Formula  Space group  Functional  Elastic constant (C11) [GPa]  Elastic constant (C12) [GPa]  Elastic constant (C13) [GPa]  Elastic constant (C33) [GPa]  Elastic constant (C44) [GPa]  Elastic constant (C66) [GPa]
Nb4Co5Bi5  I-4  DFT-r2SCAN  231  89.6  83.0  247  61.6  64.3